First-principles data

Compound & Symmetry & System & Theory & Change in the cell's net magnetic moment due to a single hydrogen interstitial [μB] & Single-atom hydrogen binding energy in the host [eV] \\
\hline
V$_{3}$C$_{2}$ (vanadium carbide) & Cmcm & hydrogen interstitial defect & DFT-r2SCAN & 0.00 & -0.121 \\